DFT results

crystal, symmetry, method, result
monoclinic HfScCu2Si2, P2_1/m, PET-OMAD-S (machine-learned potential), conventional cell volume (Z = 2) 180.0 Å³
monoclinic SiS, C2/m, rVV10, conventional cell volume (8 atoms) 190.2 Å³; volume per atom 23.77 Å³
orthorhombic Ti6Ge5, Ibam, DFT (r2SCAN), conventional cell volume 697.8 Å³; number of atoms in the cell 44; volume per atom 15.86 Å³
InTe, P63/mmc, DFT-LDA, conventional cell volume (8 atoms) 273.8 Å³
tetragonal SrAu2GaSn, I-4m2, DFT (r2SCAN), conventional cell volume (Z = 2) 235.2 Å³; volume per atom 23.52 Å³
rhombohedral KSbF6, R-3m, DFT (r2SCAN), conventional cell volume (hexagonal axes) 370.6 Å³; number of atoms in the cell 24; volume per atom 15.44 Å³
tetragonal TaIr2In, I4/mmm, DFT-LDA, conventional cell volume (Z = 2) 126.2 Å³; volume per atom 15.78 Å³
rock salt NaH, -, DFT (PBEsol), conventional cell volume (8 atoms) 110.0 Å³